Simulation summary

r²SCAN predicts that V_Ni^{0} in Y2IrNi (Fm-3m) (32-atom cell) has a mean outward NN displacement Δr around the defect of -0.013 Å and a largest displacement of a host atom of 0.013 Å.
r²SCAN+rVV10 gives BaLa5Sb6 (C2/m) a N(E_F) including spin-orbit coupling of 0.35 per eV per atom.
r²SCAN gives Li2ZrGeSe4 (P2/m) an average QTAIM charge of Li of 0.91 e, an average QTAIM charge of Zr of 2.03 e, an average QTAIM charge of Ge of 0.80 e and an average QTAIM charge of Se of -1.16 e.
r²SCAN predicts that ScRuCuIn (Pmmm) has an average QTAIM charge of Sc of 1.53 e, an average QTAIM charge of Ru of -1.11 e, an average QTAIM charge of Cu of -0.57 e and an average QTAIM charge of In of 0.15 e.
r²SCAN with HSE06 band edges predicts that V_Cl in RbZn(HSeO3)2Cl (P2/c) (in the growth that favours it most) has a formation energy ΔE_f with the Fermi level at the center of the bandgap of 1.62 eV.
r²SCAN+U gives Ag3FeCl2F6 (C2/m) a principal EFG component V_zz at the Fe site of -6.69 ×10²¹ V/m², an electric field gradient asymmetry η at the iron nucleus of 0.30, a principal EFG component V_zz at the Cl site of -16.5 ×10²¹ V/m², an electric field gradient asymmetry η at the chlorine nucleus of 0.67, an absolute value of eQV_zz/h at the chlorine nucleus of 32.5 MHz and a max. NQR freq. (Cl) of 17.4 MHz.
r²SCAN predicts that CsLa(CO3)2 (C2/c) has an absolute value of eQV_zz/h at the lanthanum nucleus of 46.9 MHz, a max. NQR freq. (La) of 9.50 MHz, a principal EFG component V_zz at the C site of 2.90 ×10²¹ V/m² and an electric field gradient asymmetry η at the carbon nucleus of 0.19.
GGA-PBEsol predicts that Co2NiAl (P4/mmm) has a lowest zone-centre optic mode frequency (negative when imaginary) of 187.9 cm-1.
r²SCAN + SOC gives RbTeS3 (P-1) a r2SCAN+SOC band gap of 1.60 eV.
r²SCAN+U predicts that K2NiPd2O6 (C2/m) has a bulk elastic modulus of 96 GPa.
r²SCAN predicts that La5Ag2Zn (I4/mcm) has a d_NN(Ag–Ag) of 3.11 Å, a minimum lanthanum–zinc bond distance d_min of 3.15 Å and a minimum lanthanum–silver bond distance d_min of 3.19 Å.
PET-OMAD-S (machine-learned potential) gives La5Ga3 (P63/mcm) a heat of formation of -0.44 eV/atom.
PBE0 predicts that O_i-C_Si in β-Si3N4 (P6_3/m) (remark: C_Si–O_i(+2) can rearrange into a lower defect; C_Si–O_i(0) can rearrange into a lower defect; C_Si–O_i can rearrange into a lower defect; the host may rearrange around C_Si–O_i(+2)) has a transition level ε(+2/0) measured from the VBM of 0.46 eV.
r²SCAN+rVV10 gives K2GeSb2 (Ibam) an elastic shear modulus of 6 GPa and an E of 17 GPa.
r²SCAN+rVV10 gives Cs2Mg2S3 (C2/m) a splitting of the top two valence bands of 0.35 eV.
LDA (VWN) gives TiRhCu2 (I4/mmm) (+1.5% uniaxial strain along [100]) a calculated energy gap of 0.00 eV.
HSEsol predicts that the (100) facet of V5Al3 (I-4m2) (3.7 Å film) (remark: doubtful: it includes the strain energy of another functional's geometry) has a γ_surf of 2.53 J/m².
GGA-PBEsol gives NiAgCu2Al6 (P3m1) a V/N of 14.9 Å³/atom.
r²SCAN predicts that ordered Cd0.25Zn0.75Se (P-43m) (at 300 K) has a wavenumber below which vibrational modes carry 50% of the heat current of 35 cm-1 and a wavenumber below which vibrational modes carry 90% of the heat current of 95 cm-1.
r²SCAN+rVV10 with HSE06 band edges gives Te vacancy in Hg2Cd2ZnTe5 (I-4m2) (site 2c at 0 0.5 0.25, in the growth that favours it most) (remark: further charges may be stable) a ΔE_f(q = +2) with the Fermi energy at the VBM of 0.52 eV, a ΔE_f(q = 0) with the Fermi energy at the VBM of 1.18 eV, a ΔE_f(q = -1) with the Fermi energy at the VBM of 2.16 eV, a ΔE_f(q = -2) with the Fermi energy at the VBM of 2.96 eV and a ΔE_f(q = -3) with the Fermi energy at the VBM of 4.54 eV.
r²SCAN+rVV10 with HSE06 band edges gives Pm on Mg's site in Mg2TeSe (Cm) (site 2a at 0.75 0 0.21) (remark: further charges may be stable) a full width at half maximum of the emission band at 300 K for hole capture at charge 0 of 0.42 eV.
HSE gives Co5(TeO3)4Cl2 (C2/c) a largest absolute integrated magnetization in any Co atomic sphere of 2.60 μ_B.
r²SCAN predicts that Pd3Ag2Al (Cmmm) has a bare plasma frequency ω_pl of 5.54 eV, a Fermi-surface rms average of v_F of 8.61 ×10⁵ m/s, a bulk resistivity × electron mean free path of 14.6 ×10⁻¹⁶ Ω m², a plasma frequency along the direction where it is lowest of 4.52 eV, a largest intraband plasma frequency of 6.44 eV and a resistivity–mean free path product along the best axis of 11.3 ×10⁻¹⁶ Ω m².
r²SCAN+rVV10 gives ThSn2O4 (I4/mmm) a magnetic moment of 0.00 μB per atom.